According to r2SCAN, LiInSiTe4 in I-4 has a volume of the conventional unit cell of 456.8 Å³ and a number of formula units Z of 2.

According to PBEsol, FePd5 in Cmmm has a volume of the conventional unit cell (12 atoms) of 170.0 Å³.

According to r2SCAN, La2NiAs2 in P63/mmc has a volume of the conventional unit cell (10 atoms) of 240.6 Å³.

According to r²SCAN+rVV10, Ti2AlB2 in R-3m has a volume of the conventional unit cell (hexagonal axes, Z = 3) of 180.3 Å³.

According to r2SCAN, Ca4Al6S13 in I-43m has a volume of the conventional unit cell (Z = 2) of 1291 Å³.

According to PBE, YInF6 in Imma has a volume of the conventional unit cell (Z = 4) of 775.7 Å³ and a volume per atom of 24.24 Å³.

According to HSE06+D3, B3 BeSe has a volume of the conventional unit cell of 131.0 Å³, a number of atoms in the cell of 8 and a volume per atom of 16.37 Å³.

At the PBEsol level, Cr3GaB4 in Pmmm shows a volume of the conventional unit cell of 68.34 Å³ and a number of atoms in the cell of 8.

According to r²SCAN+rVV10, CsAgHfSe2S in P21/m has a volume of the conventional unit cell (12 atoms) of 321.4 Å³.

At the r2SCAN level, KMgZnBO3Cl2 in R3 shows a volume of the conventional unit cell (hexagonal axes) of 567.9 Å³, a number of atoms in the cell of 27 and a volume per atom of 21.03 Å³.

At the SevenNet-0 (machine-learned potential) level, ZnGeO3 in Pnma shows a volume of the conventional unit cell (Z = 4) of 194.3 Å³ and a volume per atom of 9.716 Å³.

At the PBE level, Pt8In2Se in P4/mmm shows a volume of the conventional unit cell of 190.4 Å³ and a number of atoms in the cell of 11.